Computed values

With HSE06, we obtain for GaMn2Re in Fm-3m, no. 225 (remark: doubtful: the cells may be in different spin or electronic states, so their differences needn't come from the stated change) a frequency of the lowest Γ-point optical mode (negative values denote imaginary frequencies) of 71.87 cm⁻¹.
With r2SCAN, we obtain for YbNb(BO3)2 in R-3 a N(EF) of 0.52 per eV per atom.
Calculations on Sr2BaGe3O9 in P-1, no. 2 with r2SCAN yield an energy above hull (E_hull) of 0.0 meV/atom, an atomization energy per atom of 5.38 eV/atom and a ρ of 4.82 g/cm³.
Calculations on CoZnTl2F6 in Fm-3m, no. 225 with HSE06 yield a maximum absolute local magnetic moment on Co (atomic-sphere integration) of 2.67 μB.
Calculations on AgInTeSe in P2/m, no. 10 with r2SCAN yield a ΔEf of -0.30 eV/atom.
With r²SCAN+rVV10, we obtain for the hexagonal ScB2(10-11)/trigonal Ag2BaS2(0001) interface a minimum interfacial distance of 2.04 Å and an interface dipole barrier of 0.22 eV.
Calculations on GaOF in P41212, no. 92 (for T = 600 K) with r2SCAN yield a 50% thermal conductivity accumulation frequency at 100 nm grain size of 91 cm⁻¹ and a 90% thermal conductivity accumulation frequency at 100 nm grain size of 258 cm⁻¹.
Calculations on Cr3TiP6O24 in P1, no. 1 with r²SCAN+U yield an energy above hull (E_hull) of 75 meV/atom and a ρ of 3.03 g/cm³.